DFT results

MgZnSiGeO6 (space group R3) / PET-OMat-S+D3(BJ) (machine-learned potential) / unit-cell volume (hexagonal axes) 284.3 Å³ / number of atoms in the cell 30
Ba2HfO4 (space group I4/mmm) / GGA-PBEsol (remark: doubtful: two programs disagree under PBEsol) / unit-cell volume (Z = 2) 231.7 Å³
CsHS (space group P4mm) / r²SCAN / unit-cell volume (3 atoms) 80.37 Å³
RbZnInAs2 (space group C2/m) / GGA-PBEsol / unit-cell volume (20 atoms) 569.6 Å³